First-principles data

According to r2SCAN, RhIrPt14 (space group Amm2) has a hull distance of 53 meV per atom, an energy of cohesion of 5.71 eV atom⁻¹, a DOS at the Fermi level of 1.58 per eV per atom, a bare Sommerfeld coefficient of 59.5 mJ/(mol K²), a theoretical density of 20.66 g cm⁻³ and an atomization energy per atom with SOC of 5.18 eV atom⁻¹.

According to r2SCAN, Sr6Pt11Sn12 (space group Ibam) has a hull distance of 0.0 meV per atom, an energy of cohesion of 4.73 eV atom⁻¹, a DOS at the Fermi level of 0.41 per eV per atom, a bare Sommerfeld coefficient of 28.1 mJ/(mol K²), a theoretical density of 9.97 g cm⁻³ and a ΔE_f with SOC of -0.830 eV atom⁻¹.

According to r2SCAN+rVV10, MoBi2S (space group C2/m) has a hull distance of 59 meV per atom, an energy of cohesion of 3.86 eV atom⁻¹, a DOS at the Fermi level of 0.26 per eV per atom, a bare Sommerfeld coefficient of 2.44 mJ/(mol K²), a theoretical density of 8.91 g cm⁻³ and a ΔE_f with SOC of -0.299 eV atom⁻¹.

At the r2SCAN level, Ti3SbN (space group C2/m) shows a hull distance of 102 meV per atom, an energy of cohesion of 5.30 eV atom⁻¹, a DOS at the Fermi level of 0.56 per eV per atom, a bare Sommerfeld coefficient of 6.60 mJ/(mol K²), a theoretical density of 6.12 g cm⁻³ and a ΔE_f with SOC of -1.025 eV atom⁻¹.

According to r2SCAN, CaCu2In5 (space group Immm) has a hull distance of 63 meV per atom, an energy of cohesion of 2.94 eV atom⁻¹, a DOS at the Fermi level of 0.25 per eV per atom, a bare Sommerfeld coefficient of 4.80 mJ/(mol K²) and a theoretical density of 6.90 g cm⁻³.

According to r2SCAN, Co3Ga5 (space group P-4n2) has a hull distance of 88 meV per atom, an energy of cohesion of 3.66 eV atom⁻¹, a DOS at the Fermi level of 0.13 per eV per atom, a bare Sommerfeld coefficient of 2.32 mJ/(mol K²) and a theoretical density of 8.20 g cm⁻³.

At the r2SCAN level, Zr3IrAu2Al3 (space group P-62m) shows a hull distance of 0.0 meV per atom, an energy of cohesion of 5.51 eV atom⁻¹, a DOS at the Fermi level of 0.46 per eV per atom, a bare Sommerfeld coefficient of 9.81 mJ/(mol K²), a theoretical density of 9.57 g cm⁻³ and a ΔE_f with SOC of -0.894 eV atom⁻¹.

At the r2SCAN level, Ti3Rh4Zn (space group R-3m) shows a hull distance of 27 meV per atom, an energy of cohesion of 5.47 eV atom⁻¹, a DOS at the Fermi level of 1.15 per eV per atom, a bare Sommerfeld coefficient of 21.76 mJ/(mol K²) and a theoretical density of 8.97 g cm⁻³.

According to r2SCAN, VPd12Ga3 (space group P4/mmm) has a hull distance of 31 meV per atom, an energy of cohesion of 4.32 eV atom⁻¹, a DOS at the Fermi level of 0.74 per eV per atom, a bare Sommerfeld coefficient of 27.8 mJ/(mol K²) and a theoretical density of 10.92 g cm⁻³.

At the r2SCAN level, CoIr (space group Pnma) shows a hull distance of 49 meV per atom, an energy of cohesion of 5.88 eV atom⁻¹, a DOS at the Fermi level of 1.09 per eV per atom, a bare Sommerfeld coefficient of 5.14 mJ/(mol K²), a theoretical density of 16.51 g cm⁻³ and a ΔE_f with SOC of 0.039 eV atom⁻¹.

At the r2SCAN level, Nb2VS4 (space group C2/m) shows a hull distance of 33 meV per atom, an energy of cohesion of 5.52 eV atom⁻¹, a DOS at the Fermi level of 0.25 per eV per atom, a bare Sommerfeld coefficient of 4.13 mJ/(mol K²) and a theoretical density of 4.98 g cm⁻³.

According to r2SCAN, AuSc6Se5 (space group C2/m) has a hull distance of 11 meV per atom, an energy of cohesion of 5.01 eV atom⁻¹, a DOS at the Fermi level of 0.33 per eV per atom, a bare Sommerfeld coefficient of 9.4 mJ/(mol K²), a theoretical density of 5.75 g cm⁻³ and a ΔE_f with SOC of -1.674 eV atom⁻¹.

According to r2SCAN, Ir2In2Ga (space group Immm) has a hull distance of 0.0 meV per atom, an energy of cohesion of 4.74 eV atom⁻¹, a DOS at the Fermi level of 0.35 per eV per atom, a bare Sommerfeld coefficient of 4.10 mJ/(mol K²), a theoretical density of 12.71 g cm⁻³ and a ΔE_f with SOC of -0.349 eV atom⁻¹.

At the r2SCAN level, ScNi6Zn6 (space group Immm) shows a hull distance of 41 meV per atom, an energy of cohesion of 3.41 eV atom⁻¹, a DOS at the Fermi level of 0.47 per eV per atom, a bare Sommerfeld coefficient of 14.4 mJ/(mol K²) and a theoretical density of 7.89 g cm⁻³.

At the r2SCAN level, Ti2Zn3 (space group P4/m) shows a hull distance of 66 meV per atom, an energy of cohesion of 2.97 eV atom⁻¹, a DOS at the Fermi level of 0.54 per eV per atom, a bare Sommerfeld coefficient of 6.35 mJ/(mol K²) and a theoretical density of 6.41 g cm⁻³.

According to r2SCAN, CaNi2RuGa4 (space group R-3m) has a hull distance of 75 meV per atom, an energy of cohesion of 4.04 eV atom⁻¹, a DOS at the Fermi level of 0.47 per eV per atom, a bare Sommerfeld coefficient of 8.80 mJ/(mol K²) and a theoretical density of 6.90 g cm⁻³.